- intermetallic TiIn(100) surface (Pmma), 9.7 Å slab: PBEsol+DMFT electronic specific-heat coefficient γ 14.882 mJ/(mol K²)
- CoTeBr (Pmmn): PBEsol+DMFT electronic specific-heat coefficient γ 3.504 mJ/(mol K²)
- intermetallic Co5Pt4(110) surface (I4/mmm), 11.1 Å slab: PBEsol+DMFT electronic specific-heat coefficient γ 236.34 mJ/(mol K²)
- MoCu (P4/mmm), (110) surface, 3.6 Å film: PBEsol+DMFT electronic specific-heat coefficient γ 3.424 mJ/(mol K²)